First-principles data

formula & symmetry & method & formation energy relative to the convex hull [meV/atom] & atomization energy per atom [eV atom⁻¹] & density of states at the Fermi energy [per eV per atom] & γ_bare [mJ/(mol K²)] & ρ [g/cm3] & spin-orbit-corrected formation energy per atom [eV atom⁻¹] \\
\hline
La5SrSb6 & C2/m & r2SCAN+rVV10 & 38 & 4.74 & 0.43 & 12.1 & 5.95 & -1.433 \\
InIrY2 & P4/mmm & r²SCAN & 43 & 5.20 & 0.48 & 4.52 & 8.58 & -0.745 \\